DFT results

crystal & symmetry & method & remark & net moment per formula unit [μB] \\
\hline
RbHgI3 & P21/c & r²SCAN+rVV10 & - & 0.00 \\
Ti3PtAu2 & P4/mmm & WC & another spin order may be lower & 0.80 \\
Ni3RhGe8 & Pm-3m & r2SCAN meta-GGA & - & 0.00 \\
ZnVF4 & I41md & r2SCAN meta-GGA & - & 0.00 \\